DFT results

1. CsSmGeSe4 (space group P212121, orthorhombic): vdW-DF2 unit cell volume (Z = 4) 973.8 Å³, volume per atom 34.78 Å³
2. Pb2Sb2STe4 (space group R3m, rhombohedral): r²SCAN+rVV10 unit cell volume (hexagonal axes) 873.8 Å³, number of atoms in the cell 27
3. Zr6NbN7 (space group R-3m): MACE-MPA-0 (machine-learned potential) unit cell volume (hexagonal axes) 506.2 Å³, number of formula units Z 3
4. Ta5MnFe4 (space group P4/mmm, tetragonal): DFT (r2SCAN) unit cell volume (10 atoms) 142.9 Å³
5. La2Zn5Ga3 (space group Ibam, orthorhombic): DFT (r2SCAN) unit cell volume (Z = 4) 777.2 Å³
6. AlRhF6 (space group Fm-3m, cubic): DFT (r2SCAN) unit cell volume 427.5 Å³, number of formula units Z 4
7. ScTa2O6 (space group P321, trigonal): DFT (r2SCAN) unit cell volume 311.3 Å³, number of formula units Z 3
8. (PBrCl2)(POBr3) (space group P-1, triclinic): r²SCAN+D4 unit cell volume (18 atoms) 532.8 Å³
9. MgFeTi4O8 (space group F-43m, cubic): DFT (PBEsol) unit cell volume 594.6 Å³, number of atoms in the cell 56
10. Fe2PdPt9 (space group P4/mmm, tetragonal): DFT (r2SCAN) unit cell volume 178.0 Å³, number of atoms in the cell 12
11. AuNi2 (space group I4/mmm, tetragonal): DFT (PBEsol) unit cell volume (Z = 2) 75.66 Å³, volume per atom 12.61 Å³
12. Tl4Ta2S11 (space group P-1): BLYP (remark: it relaxed far from the starting structure) unit cell volume (Z = 2) 1116 Å³
13. Sn2SiGe (space group Imm2): PET-OMat-S (machine-learned potential) unit cell volume 463.1 Å³, number of formula units Z 4
14. Na2Sr(OH)2S·6H2O (space group P4mm): r²SCAN+rVV10 unit cell volume 236.9 Å³, number of atoms in the cell 26
15. RhCuAl2 (space group Fm-3m): DFT-LDA unit cell volume 204.0 Å³, number of formula units Z 4
16. Mn4AuAl5 (space group P4/mmm, tetragonal): PET-OMat-S (machine-learned potential) unit cell volume (10 atoms) 138.8 Å³
17. HgInPSe (space group R3m): DFT (r2SCAN) unit cell volume (hexagonal axes, 12 atoms) 328.6 Å³
18. ZrMnSb (space group Pnma, orthorhombic): DFT (r2SCAN) unit cell volume 236.9 Å³, number of formula units Z 4, volume per atom 19.74 Å³
19. Na3CuO2 (space group R-3c): PBEsol+U unit cell volume (hexagonal axes, Z = 6) 521.8 Å³
20. Li2GdDyF8 (space group I-4): DFT (r2SCAN) unit cell volume 290.4 Å³, number of formula units Z 2, volume per atom 12.10 Å³
21. GaAuBi2 (space group R3m, rhombohedral): DFT (PBEsol) unit cell volume (hexagonal axes, 12 atoms) 379.3 Å³
22. Nb2Au (space group I4/mcm, tetragonal): DFT (r2SCAN) unit cell volume (Z = 4) 220.3 Å³
23. FeGaAl (space group Pmmm): DFT-LDA unit cell volume 42.94 Å³, number of atoms in the cell 3
24. CaSnTi2O6 (space group P4mm, tetragonal): DFT (PBEsol) unit cell volume 123.1 Å³, number of atoms in the cell 10